First-principles data

1. SnGe4SeTe4 in No. 139: DFT-PBEsol unit cell volume 517.3 Å³, number of atoms in the cell 20
2. Y2SeSTe in No. 44: DFT-HSE06 unit cell volume (10 atoms) 311.5 Å³, volume per atom 31.15 Å³
3. MoCo3Al2 in No. 123: DFT-PBEsol unit cell volume 69.80 Å³, number of atoms in the cell 6, volume per atom 11.63 Å³
4. Ta2SiB2 in No. 59: DFT-r2SCAN unit cell volume (10 atoms) 114.5 Å³, volume per atom 11.45 Å³